DFT results

## O₄SnSr₂ (Cmce), (110) face, slab thickness = 5.2 Å
r2SCAN meta-GGA results
surface ionisation energy: 4.62 eV

## TiZn2Ge (P4/mmm), on the lattice of HfZn2Ge
SCAN+rVV10 results
density of states within about 0.2 eV of the Fermi energy: 0.341 states/eV per atom
average Fermi velocity: 6.120 10⁵ m/s